{"formula": "NaGaIn2I6", "sg": "R-3, #148", "xc": "DD-PBE0", "calculated band gap E_g [eV]": 1.55}
{"formula": "Sr3Al2VO9", "sg": "P-3m1, #164", "xc": "HSE06 hybrid DFT", "calculated band gap E_g [eV]": 0.00}
{"formula": "Cs2NaCoF6", "sg": "C2/m, #12", "xc": "HSE06 hybrid DFT", "calculated band gap E_g [eV]": 4.06}
{"formula": "YAuAl4", "sg": "Cmcm, #63", "xc": "r2SCAN meta-GGA", "calculated band gap E_g [eV]": 0.00}
{"formula": "Ga2TeSe2", "sg": "Pmmn, #59", "xc": "HSE06+D3", "calculated band gap E_g [eV]": 0.50}
{"formula": "C8H18N3OP", "sg": "P-1, #2", "xc": "HSE06 hybrid DFT", "calculated band gap E_g [eV]": 6.56}
{"formula": "ScGeSe3", "sg": "Cmc21, #36", "xc": "HSE06 hybrid DFT", "calculated band gap E_g [eV]": 0.00}
{"formula": "CsAgTc2O8", "sg": "C2/m, #12", "xc": "HSE06 hybrid DFT", "calculated band gap E_g [eV]": 3.35}
{"formula": "pyrochlore calcium pyroniobate", "xc": "an optimally tuned hybrid with spin-orbit coupling", "calculated band gap E_g [eV]": 3.67, "experiment": "Ca2Nb2O7 (phase not stated): band gap 4.3 eV (powder)"}
{"formula": "K2Ca2NpO6", "sg": "C2/m, #12", "xc": "HSE06 hybrid DFT", "calculated band gap E_g [eV]": 4.33}
{"formula": "Sr2ScTaO6", "sg": "C2/m, #12", "xc": "GW (G0W0 from r²SCAN)", "calculated band gap E_g [eV]": 5.69}
{"formula": "Ag2HfSeO6", "sg": "Fm-3m, #225", "xc": "QSGW", "calculated band gap E_g [eV]": 3.98}
{"formula": "ScPdGa", "sg": "P-6m2, #187", "xc": "HSE12", "calculated band gap E_g [eV]": 0.00}
{"formula": "Mg4IrCu", "sg": "I422, #97", "xc": "r2SCAN meta-GGA", "calculated band gap E_g [eV]": 0.00}
{"formula": "RbNaZn2P2", "sg": "P-3m1, #164", "xc": "r²SCANh", "calculated band gap E_g [eV]": 1.83}
{"formula": "PtNi3O6", "sg": "R3, #146", "xc": "MS1", "remark": "not the ground state", "calculated band gap E_g [eV]": 0.27}
{"formula": "Hf3Fe2Pd2As4", "sg": "Pm, #6", "xc": "HSE06 hybrid DFT", "calculated band gap E_g [eV]": 0.00}
{"formula": "RbScO2", "sg": "P63/mmc", "case": "at 3 GPa", "xc": "DD-RSH-CAM", "calculated band gap E_g [eV]": 6.72}
{"formula": "Cs3Ho2YS6", "sg": "C2/m", "xc": "HSE06 hybrid DFT", "remark": "4f levels left out", "calculated band gap E_g [eV]": 3.02}
{"formula": "LiMgMn2Ge2", "sg": "P4mm, #99", "xc": "r2SCAN meta-GGA", "calculated band gap E_g [eV]": 0.00}
{"formula": "Cs2AuBi", "sg": "P21/m, #11", "xc": "HSE06 hybrid DFT", "calculated band gap E_g [eV]": 1.09}
{"formula": "Ta6NiAl", "sg": "Pm-3, #200", "xc": "DFT-LDA", "calculated band gap E_g [eV]": 0.00}
{"formula": "YTiO3", "sg": "Pca21, #29", "xc": "r²SCAN+U", "calculated band gap E_g [eV]": 1.16, "experiment": "YTiO3 (orthorhombic perovskite, Pnma): band gap 1.0 eV (Mott gap)"}
{"formula": "C10H18N2S2", "sg": "C2/c", "xc": "r²SCAN+rVV10", "calculated band gap E_g [eV]": 1.85}